DFT results

r²SCAN gives the (110) surface of Pr5GeSi2 (I4/mcm) (ending in half a plane of Pr2Ge2 over 2 Pr) a tensile surface stress averaged over directions of 0.7 N/m. r²SCAN+U predicts that TlUV2O8 (thallium uranium vanadium oxide) (P-3m1) has a mean Bader basin volume (Tl) of 30.4 Å³, a mean Bader basin volume (U) of 15.6 Å³, a mean Bader basin volume (V) of 7.9 Å³ and a mean Bader basin volume (O) of 18.5 Å³. r²SCAN gives Mn4Cu2Ga2N (manganese copper gallium nitride) (P4/mmm) a largest spin moment within a sphere of 3.34 μB and a best other order less best altermagnet of -7.3 meV per magnetic atom. PBE0 gives a substitutional silicon impurity at the lanthanum site next to a substitutional fluorine impurity at the oxygen site in hexagonal La2O3 a binding energy (positive if they attract) (F_O(+1) + Si_La(+1) → F_O–Si_La(+2)) of 0.24 eV and a binding energy (positive if they attract) (F_O(+1) + Si_La(-1) → F_O–Si_La(0)) of 0.45 eV. r²SCAN+rVV10 gives C12H18BaN8O10 (C2) a nearest neighbours (N–H) of 1.02 Å, a nearest neighbours (C–H) of 1.08 Å, a nearest neighbours (O–N) of 1.23 Å, a nearest neighbours (C–O) of 1.26 Å, a nearest neighbours (C–N) of 1.32 Å and a nearest neighbours (C–C) of 1.37 Å. r²SCAN gives LiC2HO4·H2O (P1) an elastic constant (C11) of 38.7 GPa, an elastic constant (C12) of 30.6 GPa, an elastic constant (C13) of 14.4 GPa, an elastic constant (C22) of 107 GPa, an elastic constant (C23) of 30.2 GPa and an elastic constant (C33) of 99.1 GPa. r²SCAN+rVV10 predicts that TlCl(110) covered by Al(110) has a shortest distance across of 2.33 Å and an interface dipole of 0.437 eV. r²SCAN predicts that the (11-20) surface plane of PdAs2O6 (P-31m) (9.8 Å thick layer) has a mean distance to the nearest neighbour of 1.821 Å, a distance between the film's outermost nuclei of 9.081 Å and a shortest distance between two atoms of 1.696 Å.